We ran r²SCAN on the strontium rhodium oxide SrRh2O6 in P-31m (remark: doubtful) and found that its bulk modulus K is 103 GPa.